Calculations on MgB2(0001) on top of TiO2(112) [I41/amd] with r2SCAN+rVV10 yield a shortest distance across of 1.45 Å and an interface dipole of 0.13 eV. With r2SCAN+rVV10, we obtain for ZrSi2(010) on top of NaCl(100) a shortest distance across of 2.80 Å. Calculations on AlPO4(10-10) on top of trigonal GeO2(10-10) with r2SCAN+rVV10 yield a shortest distance across of 1.69 Å. With r2SCAN+rVV10, we obtain for TiSi2(010) [Cmcm] on top of Ge4As2Te7(0001), coincidence cell 2 a shortest distance across of 2.69 Å and an interface dipole of -0.161 eV. Calculations on TiAl3(112) on top of trigonal GeO2(10-10) with r2SCAN+rVV10 yield a shortest distance across of 1.84 Å. With r2SCAN+rVV10, we obtain for cubic HfO2(110) on top of CrSi2(10-10) a shortest distance across of 1.74 Å. With r2SCAN+rVV10, we obtain for Pm-3m TiRu(100) on Pmn21 Cu2CdSiS4(010) a shortest distance across of 2.38 Å and an interface dipole of -1.13 eV. Calculations on Pt2Si(101) on top of AlNbO4(20-1), coincidence cell 3 with r2SCAN+rVV10 yield a shortest distance across of 2.20 Å and an interface dipole of 0.443 eV.